Simulation summary

Formula & Symmetry & Functional & Result \\
\hline
Sc6GeSe3S2 & C2/m & r²SCAN & L* 61; CIELAB a* -5; CIELAB yellow-blue coordinate b* -2; CIELAB chroma C* 6 \\
Al2 Cu5 Pd1 & #55 & r²SCAN & L* 80; CIELAB yellow-blue coordinate b* 12; CIELAB chroma C* 15 \\
Al1 Mg1 Y1 Zn1 & #216 & r²SCAN & L* 78; CIELAB a* -5; CIELAB yellow-blue coordinate b* -11; CIELAB chroma C* 12 \\
Hf1 P3 Y2 & #139 & r²SCAN & L* 64; CIELAB a* 0.00; CIELAB yellow-blue coordinate b* -4; CIELAB chroma C* 4 \\
CaZn2Ga3 & Immm & r²SCAN & L* 88; CIELAB a* -1; CIELAB yellow-blue coordinate b* 3; CIELAB chroma C* 3 \\
Re1 Si1 V2 & #40 & r²SCAN & L* 81; CIELAB a* 1; CIELAB yellow-blue coordinate b* 0.00; CIELAB chroma C* 1 \\
Ca1 Cu4 Y1 & #71 & r²SCAN & L* 81; CIELAB a* 9; CIELAB yellow-blue coordinate b* 8; CIELAB chroma C* 12 \\
Zr2Pd3Ga4 & Cmce & r²SCAN & L* 76; CIELAB a* 2; CIELAB yellow-blue coordinate b* 8; CIELAB chroma C* 8 \\
ScZrCo2 & P4/mmm & r²SCAN & L* 75; CIELAB a* -1; CIELAB yellow-blue coordinate b* -3; CIELAB chroma C* 4 \\
Al4 Ca2 Ga3 In1 & #115 & r²SCAN & L* 81; CIELAB a* 2; CIELAB yellow-blue coordinate b* -5; CIELAB chroma C* 5 \\